Simulation summary

According to HSE, Li3MnV2Se6 (space group C2/m) has a calculated bandgap of 0.00 eV.